Simulation summary

Within r²SCAN, the (0001) surface of ZrTi2N (P63/mmc) (slab: large) is found to have a fluorine adsorption energy calculated with the r²SCAN functional of -3.008 eV.
Within r²SCAN, a HfAuGa(0001) slab (P-6m2, no. 187) is found to have a fluorine adsorption energy calculated with the r²SCAN functional of -3.265 eV.
Within r²SCAN, a Ru$_2$Pt$_3$Au$_2$(100) slab (Pnma, no. 62) is found to have a fluorine adsorption energy calculated with the r²SCAN functional of 1.32 eV.